Within DFT (r2SCAN), Y3Tl intermetallic (Pm-3m, #221) is found to have a net magnetic moment of 1.86 μB/formula unit.
Within DFT (r2SCAN), LaC (lanthanum carbide) (I4/mmm, #139) is found to have a net magnetic moment of 1.0 μB per formula unit.
Within DFT (PBEsol), Co2Pt intermetallic (I4_1/amd, #141) is found to have a total magnetic moment of 3.87 μB per formula unit.
CsMnSe2 (cesium manganese selenide) (I-4m2, #119) was studied in DFT (r2SCAN), where its magnetic moment equals 4.0 μB per formula unit.
Nb2CP (P6_3/mmc, #194) was studied in DFT (r2SCAN), where its total magnetic moment equals 0.00 μB/formula unit.
chromium monophosphide (CrP) (P6_3/mmc, #194) was studied in DFT (PBE) (remark: other calculations of this phase find no net moment), where its net moment equals 2.76 μB per formula unit.
K2MnI4 (potassium manganese iodide) (I-42m, #121) was studied in r2SCAN+U (remark: the magnetic order is undecided), where its total spin moment equals 5.00 μB per formula unit.
Within r2SCAN+D4, P4O3S6 (P2_1/m, #11) is found to have a magnetic moment of 0.00 μB per formula unit.
MoTe (molybdenum telluride) (P6_3/m, #176) was studied in r2SCAN+rVV10, where its magnetic moment equals 0.00 μB/formula unit.
Within PBE+U, CoMnO3 (cobalt manganese oxide) (C2/m, #12) is found to have a magnetic moment of 0.00 μB/formula unit.
Within r2SCAN+U, Na2V3O5(PO4)2 (Pccn, #56) is found to have a total magnetic moment per formula unit of 1.0 μB.
Ru2Rh2BeSi2 (ruthenium rhodium beryllium silicide) (Pnma, #62) was studied in DFT (r2SCAN), where its magnetic moment per formula unit equals 0.00 μB.
LaGeAsO6 (P-6c2, #188) was studied in DFT (r2SCAN), where its total spin moment equals 0.00 μB/formula unit.
Sr4Al3Ge (strontium aluminum germanide) (Pmm2, #25) was studied in DFT (r2SCAN), where its net magnetic moment per formula unit equals 0.52 μB.
Within DFT (r2SCAN), Tb5Tl3 (I4/mcm) (remark: 4f moments left out) is found to have a magnetic moment of 1.11 μB per formula unit.
Co2Al2PbSi (cobalt aluminum lead silicide) (Imma, #74) was studied in r2SCAN+rVV10 (remark: another spin order may be lower), where its net moment equals 1.14 μB per formula unit.
Within DFT (r2SCAN), CaCoN (P42/mmc) is found to have a total spin moment of 0.00 μB/formula unit.
Mn2Ge (manganese germanide) (P6_3/mmc, #194) was studied in hybrid DFT (HSE06) (remark: other calculations of this phase find no net moment), where its magnetic moment equals 6.51 μB/formula unit.
Within r2SCAN+rVV10, RbOH·2H2O (P4_2mc, #105) is found to have a magnetic moment per formula unit of 0.00 μB.
Ga2CrAsTe3 (P3m1) was studied in r2SCAN+rVV10 (remark: the magnetic order is undecided), where its total magnetic moment per formula unit equals 3.00 μB.
K2FeAlO4 (Pca21) was studied in r2SCAN+U, where its net moment per formula unit equals 0.00 μB.
EuMg2Pd (Cmcm) was studied in DFT (PBE), where its magnetic moment per formula unit equals 0.00 μB.
BiCo2O6 (P42/mnm) was studied in DFT (r2SCAN), where its net moment equals 2.82 μB/formula unit.
NaCaN4 (I41/amd) was studied in r2SCAN+rVV10, where its total magnetic moment equals 0.00 μB per formula unit.